r²SCAN+U gives tapiolite-(Mn) (MnTa₂O₆) a mean spins with what they induce (Mn) of 5 μB.
r²SCAN+U gives alpha-KMo₂O₂(PO₄)(P₂O₇) a mean spins with what they induce (Mo) of 1 μB.
DFT (r2SCAN) predicts that MgPd2F8 in C2/m has a mean spins with what they induce (Pd) of 1 μB.
r²SCAN+U gives Ba₂FeWO₆ in Immm, no. 71 a mean spins with what they induce (Fe) of 4 μB.
DFT (r2SCAN) predicts that GaMoSbO₆ in P4₂nm, no. 102 has a mean spins with what they induce (Mo) of 2 μB.
DFT (r2SCAN) gives Sr₂FeAuO₆ in C2/m, no. 12 a mean spins with what they induce (Fe) of 4.71 μB.
r²SCAN+U gives NiSb₂F₈ in C2/c, no. 15 a mean spins with what they induce (Ni) of 2 μB.
r²SCAN+U+rVV10 gives K₂MnCl₅ in I4mm, no. 107 a mean spins with what they induce (Mn) of 4 μB.
r²SCAN+U gives NiVF₆ in P1̄, no. 2 a mean spins with what they induce (Ni) of 2 μB and a mean spins with what they induce (V) of 1 μB.
DFT (r2SCAN) predicts that FeSi-type CrSi has a mean spins with what they induce (Cr) of 1.64 μB.
r²SCAN+U predicts that In2CrWO8 in Cmmm has a mean spins with what they induce (Cr) of 2 μB.
r²SCAN+U predicts that lepidocrocite (FeO2H) in Cmcm has a mean spins with what they induce (Fe) of 5 μB.
r²SCAN+U predicts that NaMnBrCl2 in Cmcm has a mean spins with what they induce (Mn) of 5 μB.
r²SCAN+U predicts that CaZn₂MnF₈ in I4̄, no. 82 has a mean spins with what they induce (Mn) of 5 μB.
DFT (r2SCAN) predicts that HfZrTiIn in P4/nmm (remark: With all its spins parallel, the crystal lies 5.0 meV per spin above this order in r2SCAN, which is far less than in the model. So its spins don't follow the model, and none of these values can be relied on) has a mean spins with what they induce (Ti) of 0.66 μB.
DFT (r2SCAN) predicts that Ca₂MnP₂ in Ibam, no. 72 has a mean spins with what they induce (Mn) of 4.59 μB.